compound & space group & case & functional & remark & result & experimental value \\
\hline
CaF$_2$ & P6$_3$/mmc & at 12 GPa & HSE06+BSE & - & binding energy of the lowest direct exciton 1.064 eV; energy of the lowest bright exciton 7.764 eV; refractive index at 589 nm with excitons 1.647 & CaF2 (Fm-3m) at ambient pressure: exciton binding energy 1 eV (single crystal, from exciton peak to conduction band bottom, spectra accuracy about 0.6 eV, X-ray emission/quantum yield spectra); CaF2 (fluorite) at ambient pressure: refractive index 1.433 (red light) \\
MnN & Fm$\bar{3}$m & $\mathrm{Br_{N}}$, 1 in 16 & MACE-MPA-0 (machine-learned potential) & not the ground state & substitution energy 3.3 eV & - \\
Ba$_2$PtGe & P2$_1$/m & - & HSE & - & calculated band gap with spin-orbit coupling 0.00 eV & - \\
NiPtGa & C2/m & - & r²SCAN & metallic, and in good metals electrons carry most of the heat & bulk over shear modulus 3.06; longitudinal sound speed 4.65 km/s; transverse sound speed 2.22 km/s; mean sound speed 2.50 km/s; Debye temperature 314 K; minimum lattice thermal conductivity 0.90 W/(m K) & - \\
cubic YbPd(111) on a rhombohedral Al$_2$O$_3$(0001) substrate & - & - & r2SCAN+rVV10 & - & shortest distance across 2.40 Å; interface dipole -0.48 eV & - \\
RhPtZn3Sn2 & P63/mmc & - & r²SCAN & - & field gradient Vzz (Rh) -3.19 ×10²¹ V/m²; field gradient's asymmetry (Rh) 0.00; field gradient Vzz (Sn) -7.56 ×10²¹ V/m²; field gradient's asymmetry (Sn) 0.00 & - \\
Ti$_3$Se$_2$S$_4$ & C2/m & at 2 GPa & rVV10 & - & volume 20 Å³ per atom & - \\
Sr2ScRuO6 & Fm-3m & - & r²SCAN & - & calculated least direct gap 0.95 eV & - \\
Rb$_2$NaTiBr$_6$ & C2/m & - & r2SCAN+U+rVV10 shifted to the HSE06 gap & - & refractive index at long wavelengths 1.81; electronic permittivity 3.27; refractive index at 589 nm 1.86; birefringence at long wavelengths 0.024; birefringence at 589 nm 0.032; onset of direct absorption at 1 per μm 2.82 eV & - \\
Ba$_3$Au$_3$Ga$_2$ & Cmcm & - & r²SCAN & - & nearest neighbours (Au–Ga) 2.61 Å; nearest neighbours (Ba–Au) 3.31 Å & - \\
Cu2MoS4 & P-42m & N on S's site & r2SCAN+rVV10 with HSE06 band edges & - & unpaired electrons (charge 0) 1; unpaired electrons (charge -1) 0.00 & - \\
BiB3O6 & Pca21 & N on O's site, site 4a at 0.02 0.87 0.73, in the growth that favours it most & r2SCAN with HSE06 band edges & - & formation energy with Fermi level in mid gap 1.85 eV & - \\
InGa$_3$Al$_2$Sb$_6$ & Pmm2 & - & r²SCAN & - & lowest optical phonon at the zone centre (negative if imaginary) 40.22 cm⁻¹; mean lattice thermal conductivity at 300 K 18.61 W/(m K); mean lattice thermal conductivity at 300 K with a single isotope of each element 18.83 W/(m K) & - \\
Si$_2$Se & P2$_1$2$_1$2 & - & r2SCAN+rVV10 & - & formation energy -0.1 eV per atom & - \\
ScPd$_5$Sn & P4/mmm & - & r²SCAN & - & states at the Fermi level per eV per atom of its element (Sc 3d) 0.25; states at the Fermi level per eV per atom of its element (Pd 4d) 0.068; states at the Fermi level per eV per atom of its element (Sn 5s) 0.070; states at the Fermi level per eV per atom of its element (Sn 5p) 0.28 & - \\
Sr$_2$CrSnO$_6$ & C2/m & - & r2SCAN+U & - & gap slope with pressure 0.5 meV/GPa; calculated gap slope with log volume -0.08 eV; calculated least direct gap slope with log volume -0.08 eV; log moment slope with log volume 0.45; hydrostatic bulk modulus 174 GPa & - \\
Hf4GeSi & I422 & - & r²SCAN & - & permittivity at 633 nm (ε1) 4.7; permittivity at 633 nm (ε2) 16 & - \\
ZnS(110) with a Sc$_3$CoC$_4$ overlayer & - & - & r2SCAN with HSE06 band edges & this method failed its lab check & electron barrier 0.84 eV; hole barrier 2.52 eV & - \\
Ca$_2$HfO$_4$ & Pbam & $\mathrm{V_{O}}$, site 4g at 0.23 0.04 0 & HSE & further charges may be stable & transition level above valence band (+2/+1) 3.18 eV; transition level below conduction band (+2/+1) 2.29 eV; transition level above valence band (+1/0) 4.05 eV; transition level below conduction band (+1/0) 1.42 eV & - \\
Hf$_2$ZnGe & P2$_1$/m & - & r²SCAN & - & quadrupole coupling size (Ge) 9.28 MHz; highest NQR line (Ge) 1.49 MHz & - \\
LaMg$_5$Ag$_2$ & Immm & - & r²SCAN & - & superconducting gap 0.020 meV; London penetration depth 45 nm; coherence length 5000 nm; Sommerfeld coefficient with phonon enhancement 15 mJ/(K² mol of formula units); states of both spins at Fermi level 0.57 per eV per atom; plasma energy 5.1 eV & - \\
Sc4Pd2Cu & R-3m & - & r²SCAN & - & mean Bader charge (Sc) 1.49 e; mean Bader charge (Pd) -2.37 e; mean Bader charge (Cu) -1.21 e & - \\
TaMo$_2$Se$_6$ & Cm & - & r2SCAN+D3(BJ) & - & lattice constant a 17.49 Å; lattice constant b 3.365 Å; lattice constant c 6.662 Å; density 7.504 g/cm³; mean distance to the nearest neighbour 2.537 Å; β of the conventional cell 107.1 ° & - \\
RuOsS$_4$ & P2$_1$/c & - & HSE & - & calculated band gap 0.8 eV & - \\
hexagonal Nb$_2$GaC(0001) on a rhombohedral NaErS$_2$(10$\bar{1}$4) substrate & - & - & r2SCAN+rVV10 & - & shortest distance across 2.57 Å; interface dipole 1.89 eV & - \\
Cd4SSe3 & C2/m & (010) surface, 3.9 Å film & LDA & doubtful: it includes the strain energy of another functional's geometry & surface energy 0.6 J/m² & - \\
α-Dy$_2$S$_3$ & - & - & r2SCAN shifted to the HSE06 gap & - & refractive index at long wavelengths 2.65; electronic permittivity 7.01; refractive index at 589 nm 2.87; birefringence at long wavelengths 0.034; birefringence at 589 nm 0.046; onset of direct absorption at 1 per μm 2.10 eV & Dy2S3 (γ, Th3P4-defect structure, I-43d): electronic permittivity 7.8 \\
Ag5Zn7 & C2/m & - & r²SCAN & - & resistivity times mean free path along worst axis 11.3 ×10⁻¹⁶ Ω m² & - \\
GaAlB2Sb4 & Pmm2 & +3% biaxial strain in the (001) plane & LDA & - & lowest optical phonon at the zone centre (negative if imaginary) 67.02 cm⁻¹ & - \\
LaScO3 & P63/mmc & - & GGA-PBEsol & without LO-TO splitting & highest zone-center phonon frequency 685 cm⁻¹ & - \\
ScIn2AlN4 & R-3m & - & r²SCAN & - & hole mass (harmonic mean over directions) 0.593 m_e & - \\
LiTbS$_2$ & R$\bar{3}$m & - & r²SCAN & - & mean electron effective mass 0.47 electron masses & - \\